MoO3 (space group #40); a learned potential, harmonic, at constant volume, on a structure that the potential relaxed and DFT didn't; harmonic vibrational heat capacity at T = 298 K using a machine-learning force field (MLFF) 71.6 J/(mol K) [experiment: MoO3 (orthorhombic, Pnma): heat capacity 75 J/(mol K) (298 K)]